DFT results

compound & space group & functional & remark & Pugh's ductility index (B/G) & v$_l$ [km/s] & transverse sound velocity [km/s] & Debye sound velocity v$_D$ [km/s] & Debye temperature θ$_D$ [K] & amorphous limit of the lattice thermal conductivity [W/m-K] \\
\hline
Mg6ZnCoO8 & P4/mmm & r2SCAN+U & - & 1.45 & 8.70 & 5.21 & 5.76 & 813 & 2.4 \\
CoMo$_3$B$_3$ & Cmcm, no. 63 & DFT-r2SCAN & metallic, and in good metals electrons carry most of the heat & 1.57 & 8.28 & 4.86 & 5.38 & 739 & 2.1 \\
MoMn4Zn & F-43m & DFT-r2SCAN & metallic, and in good metals electrons carry most of the heat & 1.48 & 5.35 & 3.19 & 3.53 & 449 & 1.2 \\
PtAgSr$_3$O$_6$ & R-3c, no. 167 & DFT-r2SCAN & - & 2.07 & 5.10 & 2.76 & 3.08 & 379 & 1.0 \\
Ni$_2$Mo$_3$N & P4$_1$32, no. 213 & DFT-r2SCAN & metallic, and in good metals electrons carry most of the heat & 1.94 & 7.18 & 3.97 & 4.43 & 575 & 1.6 \\
Sr2Ca6PtAg & Fm-3m & DFT-r2SCAN & metallic, and in good metals electrons carry most of the heat & 2.26 & 3.53 & 1.86 & 2.08 & 182 & 0.35 \\
GaZnAu$_2$Ca & I-4m2, no. 119 & DFT-r2SCAN & metallic, and in good metals electrons carry most of the heat & 7.19 & 3.17 & 1.09 & 1.24 & 135 & 0.40 \\
MnSb3(PO4)6 & P1 & r2SCAN+U & - & 1.82 & 5.80 & 3.27 & 3.63 & 460 & 1.2 \\
Mo$_3$W$_2$Si$_3$ & Ibam, no. 72 & DFT-r2SCAN & metallic, and in good metals electrons carry most of the heat & 2.00 & 6.45 & 3.53 & 3.94 & 484 & 1.3 \\
Y$_4$CSe$_3$ & I4/mmm, no. 139 & DFT-r2SCAN & metallic, and in good metals electrons carry most of the heat & 1.53 & 5.34 & 3.16 & 3.50 & 369 & 0.82 \\
SmCs$_3$P$_2$S$_8$ & P2$_1$/c, no. 14 & r2SCAN+rVV10 & - & 1.97 & 3.16 & 1.74 & 1.94 & 189 & 0.40 \\
C13H12Br2N4OPb & P-1 & r2SCAN+rVV10 & - & 2.31 & 3.20 & 1.68 & 1.88 & 249 & 0.72 \\